Simulation summary

CaO2 (C2/c) by r²SCAN, harmonic => r2SCAN first phonon gap ω_top/ω_bottom (no gap = 1) 1.72, r2SCAN-calculated energy of zero-point motion 62.3 meV per atom, vib. entropy (298 K, r2SCAN) 58.8 J/(mol K)
4H-Ag (P63/mmc) by DFT-r2SCAN => vibrational entropy at 50 K 6.6 J/(mol K), vibrational entropy at 100 K 18.3 J/(mol K), vibrational entropy at 200 K 33.8 J/(mol K), vibrational entropy at 298 K 43.4 J/(mol K), vibrational entropy at 600 K 60.7 J/(mol K), vibrational entropy at 1000 K 73.4 J/(mol K) [experiment: Ag (native silver, Fm-3m): standard entropy = 42.55 J/(mol K) (298 K)]
CaYPd6 (P4/mmm) by DFT-r2SCAN => energy above the ground-state hull 27 meV per atom, cohesion energy 4.55 eV atom⁻¹, DOS at the Fermi level 0.65 per eV per atom, band value of the electronic specific heat coefficient 12.32 mJ/(mol K²), density ρ 9.28 g/cm3
Hf₂Pd₄ZnAl (P-3m1) by DFT-r2SCAN => energy above the ground-state hull 33 meV per atom, cohesion energy 5.02 eV atom⁻¹, DOS at the Fermi level 0.58 per eV per atom, band value of the electronic specific heat coefficient 10.96 mJ/(mol K²), density ρ 10.83 g/cm3, formation energy with SOC -0.747 eV atom⁻¹
ScCoC (P4₂/mmc) by DFT-r2SCAN => energy above the ground-state hull 42 meV per atom, cohesion energy 5.84 eV atom⁻¹, DOS at the Fermi level 0.39 per eV per atom, band value of the electronic specific heat coefficient 2.73 mJ/(mol K²), density ρ 4.93 g/cm3
wurtz-kesterite Li₂ZnSnS₄ by DFT-r2SCAN => constant-volume heat capacity at 50 K 42.4 J/(mol K), constant-volume heat capacity at 100 K 91.2 J/(mol K), constant-volume heat capacity at 200 K 152.8 J/(mol K), constant-volume heat capacity at 298 K 175.2 J/(mol K), constant-volume heat capacity at 600 K 192.8 J/(mol K), constant-volume heat capacity at 1000 K 196.8 J/(mol K)
WFeRuIr (Pmmm) by DFT-r2SCAN => energy above the ground-state hull 142 meV per atom, cohesion energy 6.58 eV atom⁻¹, DOS at the Fermi level 0.60 per eV per atom, band value of the electronic specific heat coefficient 5.68 mJ/(mol K²), density ρ 16 g/cm3, formation energy with SOC -0.063 eV atom⁻¹
YbTl (Pm-3m) by DFT-r2SCAN => energy above the ground-state hull 0.0 meV per atom, cohesion energy 2.59 eV atom⁻¹, DOS at the Fermi level 0.71 per eV per atom, band value of the electronic specific heat coefficient 3.34 mJ/(mol K²), density ρ 11.43 g/cm3, formation energy with SOC -0.587 eV atom⁻¹
LaCoRh₂B (P4/mmm) by DFT-r2SCAN => energy above the ground-state hull 118 meV per atom, cohesion energy 5.64 eV atom⁻¹, DOS at the Fermi level 0.28 per eV per atom, band value of the electronic specific heat coefficient 3.35 mJ/(mol K²), density ρ 9.25 g/cm3
Hf₂ZrNi₄Ge₂Si₂ (Immm) by PBEsol+DMFT => γ 4.98 mJ/(mol K²)
Ag₂GaAl (C2/c) by DFT-r2SCAN => energy above the ground-state hull 38 meV per atom, cohesion energy 3.05 eV atom⁻¹, DOS at the Fermi level 0.26 per eV per atom, band value of the electronic specific heat coefficient 2.48 mJ/(mol K²), density ρ 7.79 g/cm3
Ba₄IrCuZn₂ (P-6m2) by r²SCAN+rVV10 => energy above the ground-state hull 19 meV per atom, cohesion energy 3.19 eV atom⁻¹, DOS at the Fermi level 0.58 per eV per atom, band value of the electronic specific heat coefficient 10.88 mJ/(mol K²), density ρ 5.34 g/cm3, formation energy with SOC -0.183 eV atom⁻¹